Calculated properties

LaO4Sc2 (Cmcm) by SevenNet-0 (machine-learned potential) (remark: without LO-TO splitting) => ω_max(Γ) 461 cm⁻¹
CdMgRh8Sn2Zn4 (I4/mmm) by r²SCAN+D3(BJ)-ATM+SOC => DOS near EF (about ±0.4 eV) 0.333 states/eV per atom
Co3Ir (Pmm2) by r²SCAN => absorption cross section per unit volume of a small sphere in water from 400 to 700 nm 9.2 μm²/μm³, absorption cross section per unit volume of a small sphere in water from 700 to 1350 nm 3.2 μm²/μm³
AuGeSr (Pmmm) by r²SCAN => real part of the dielectric function at 633 nm -3.0, ε″(633 nm) 14
SrMn2As2 (I4/mmm) by the RPA on the volume (on r²SCAN's orbitals) => V0 (RPA) 21.95 Å³ per atom
As5La3Ti (P6_3/mcm) by r²SCAN + spin-orbit coupling (remark: The undoped crystal's own electrons and holes change the coefficient by 10 μV/K or more up to 10²¹ per cm³ at 300 K, up to 10²¹ at 600 K and up to 10²¹ at 900 K, and the second set's often at heavier doping and lower temperature too. Those values hang on the overlap, and on giving electrons and holes the same relaxation time. r2SCAN can close a real gap. HSE06 gives these bands no gap) => intrinsic a-axis conductivity normalised by the relaxation time τ at 300 K 54 ×10¹⁸ per Ω m s, intrinsic a-axis conductivity normalised by the relaxation time τ at 600 K 54 ×10¹⁸ per Ω m s, intrinsic a-axis conductivity normalised by the relaxation time τ at 900 K 55 ×10¹⁸ per Ω m s, undoped electrical conductivity over relaxation time along the c axis at 300 K 500 ×10¹⁸ per Ω m s, undoped electrical conductivity over relaxation time along the c axis at 600 K 500 ×10¹⁸ per Ω m s, undoped electrical conductivity over relaxation time along the c axis at 900 K 500 ×10¹⁸ per Ω m s
HfZrO4 (Pc), La on Hf's site next to Y on Hf's site, an ordered alloy by r²SCAN (remark: the host may rearrange around La_Hf–Y_Hf(+2); the host may rearrange around La_Hf–Y_Hf(+1)) => (+/2+) double donor level above the valence band -0.22 eV
Pd12Cu3Au (P4/mmm) by r²SCAN => computed band gap Eg 0.00 eV
Au5Mo3 (Cmmm), lattice parameters set to Cr3Au5 values by r²SCAN (remark: doubtful) => average nearest-neighbor distance ⟨dNN⟩ 2.767 Å, ⟨dNN⟩ (Mo site, 12-fold coordination) 2.904 Å
BL Ca(OH)2 by r²SCAN+rVV10 (remark: this method failed a lab check: normal stiffness) => normal traction–separation stiffness 118 GPa/nm
AlBGa3Sb5 (R3m) by PBEsol => minimum optical phonon frequency ω_min at the Γ point (imaginary modes negative) 33.30 cm⁻¹
BaBiCaLaO6 (P-1) by r²SCAN => energy above hull (E_hull) 62 meV per atom, cohesive energy (E_coh) 5.30 eV per atom, ρ 6.43 g/cm3, formation energy E_f calculated with spin–orbit coupling (SOC) -2.515 eV per atom
F6PdSn (R-3), (01-12) face by HSE06, as a correction to r²SCAN+rVV10 => surface HSE06 ionisation potential (IP) 9.90 eV, surface hybrid-functional (HSE06) electron affinity at the most stable facet 5.67 eV
Mg4V2O9 (P-3c1), at 300 K by r²SCAN => a-axis phonon thermal conductivity κph 4.8 W/m-K, κL,b 4.8 W/m-K, lattice thermal conductivity along the c axis 5.2 W/m-K
Mg5Pd4Zn (P4/mmm) by r²SCAN => absorption cross section per unit volume of a small sphere in water from 400 to 700 nm 23 μm²/μm³, absorption cross section per unit volume of a small sphere in water from 700 to 1350 nm 2.5 μm²/μm³
silver metaborate (Cc), (110) face by r²SCAN (remark: may be polar) => γ_surf 0.45 J m-2